According to GGA-PBEsol, the barium niobium oxide Ba2NbO4 (I4/mmm, tetragonal) has a ρ of 6.52 g/cm3 and a DOS at the Fermi level of 0.37 per eV per atom. At the r²SCAN level, Sc2BeSi2 (P4/mbm) shows a ρ of 3.17 g/cm3, a formation energy with respect to competing phases of 103 meV/atom, a cohesion energy of 4.84 eV/atom and a DOS at the Fermi level of 0.24 per eV per atom. According to r²SCAN+rVV10, TiO(OH)2 (Imm2, orthorhombic) has a ρ of 3.10 g/cm3, a formation energy with respect to competing phases of 103 meV/atom and a cohesion energy of 5.13 eV/atom. At the r²SCAN level, Li2PdH3 (I4/mmm) shows a ρ of 4.19 g/cm3, a formation energy with respect to competing phases of 73 meV/atom, a cohesion energy of 2.72 eV/atom and a DOS at the Fermi level of 0.14 per eV per atom. At the r²SCAN+D3 level, Gd2TeS2 (P-3m1, trigonal) shows a ρ of 6.27 g/cm3 and a formation energy with respect to competing phases of 1 meV/atom. According to r²SCAN+U, the titanium oxide Ti2O3 (C2/c, monoclinic) has a ρ of 4.46 g/cm3. Experimentally, Ti2O3 (trigonal, R-3c) has a density of 4.6 g/cm³. According to r²SCAN, the iron silicide Fe2Si (Cmcm, orthorhombic) has a ρ of 6.71 g/cm3, a cohesion energy of 4.80 eV/atom and a DOS at the Fermi level of 0.63 per eV per atom. Experimentally, Fe2Si (phase not stated) has a density of 7 g/cm³. According to r²SCAN, Eu2HF4 (R-3m, rhombohedral) has a ρ of 6.33 g/cm3 and a cohesion energy of 4.94 eV/atom. At the r²SCAN level, the potassium barium osmium oxide K2BaOsO6 (R-3, rhombohedral) shows a ρ of 4.97 g/cm3 and a cohesion energy of 4.67 eV/atom. According to r²SCAN+rVV10, the strontium palladium sulfide SrPdS2 (Cmcm, orthorhombic) has a ρ of 4.66 g/cm3, a formation energy with respect to competing phases of 103 meV/atom and a cohesion energy of 4.51 eV/atom. According to r²SCAN, 1:2 ordered perovskite Ba3CaNb2O9 has a ρ of 5.87 g/cm3, a formation energy with respect to competing phases of -57 meV/atom and a cohesion energy of 6.36 eV/atom. At the r²SCAN+D4 level, H5IO3 (Pc, monoclinic) shows a ρ of 2.68 g/cm3 and a formation energy with respect to competing phases of 41 meV/atom.